Calculated properties

According to r²SCAN with spin–orbit coupling, mobile electrons in Bi3AsS6 [P2_1/m, #11] (remark: The undoped crystal's own electrons and holes change the coefficient by 10 μV/K or more up to 10¹⁸ per cm³ at 600 K and up to 10¹⁹ at 900 K, and the second set's often at heavier doping and lower temperature too. Those values hang on the gap, and on giving electrons and holes the same relaxation time. r2SCAN usually makes a gap too narrow. HSE06 gives these bands a gap of 0.95 eV) has a Seebeck coefficient at 600 K (doping 1e+18 per cm³) of -475 μV/K, a Seebeck coefficient at 600 K (doping 1e+19 per cm³) of -321 μV/K, a Seebeck coefficient at 600 K (doping 1e+20 per cm³) of -139 μV/K and a Seebeck coefficient at 600 K (doping 1e+21 per cm³) of -36 μV/K.
At the r²SCAN+rVV10 level, Hg4AsI5 [Cmce, #64] shows an electron mass within layers of 0.22 m_e, an electron density of states mass of 0.20 m_e, an effective density of conduction states at 300 K of 2.2e+18 per cm³, a distance to the next conduction band of 0.45 eV, a hole mass of 1.2 m_e and a hole mass within layers of 0.96 m_e.
At the rVV10 level, an isolated sheet of IrSnS4 [C2/m, #12] (2 layers thick) shows a cleavage energy of 0.45 J/m².
According to r²SCAN, ordered SrIn2Ga1.5Al0.5 [P-4m2, #115] has a reflectance (450 nm) of 65 %, a reflectance (550 nm) of 61 %, a reflectance (633 nm) of 59 % and a reflectance (650 nm) of 59 %.
At the r²SCAN level, CsTaTeO6 [P312] shows an electron mass (in the ab plane) of 0.50 m_e and an electron mass (along c) of 6.1 m_e.
According to AM05, AgLiHgSiTe4 [I-4, #82] (remark: doubtful: it includes the strain energy of another functional's geometry) has a formation energy of -0.24 eV per atom.
At the r²SCAN and r²SCAN+rVV10 level, CsSnSe3 [P-1] shows a highest polar longitudinal frequency of 258 cm-1.
According to r²SCAN, CmAlH6 [R-3m] has a sizes of spin moments (with spin-orbit coupling, Cm) of 6.18 μB.
At the HSE level, Ti2Ru3PtAl2 [I-4m2, #119] shows a volume of 13.8 Å³ per atom.
According to r²SCAN, ordered BaMg0.75Zn0.25 [Pmm2, #25] has a plasma frequency of 2.29 eV, a rms Fermi velocity of 3.21 ×10⁵ m/s, a resistivity times mean free path of 33.1 ×10⁻¹⁶ Ω m², a lowest plasma frequency of 1.25 eV, a highest plasma frequency of 2.92 eV and a resistivity times mean free path along best axis of 20.4 ×10⁻¹⁶ Ω m².
According to TM, Si2GeC [P-4m2] has a volume of 14.8 Å³ per atom.
At the HSE level, SrCaFe(PO4)2 [P-1, #2] shows an electronic permittivity of 2.81, a refractive index of 1.67, a birefringence of 0.028, a reflectance below the gap of 0.064 and an electronic polarisability of 14.8 Å³ per formula unit.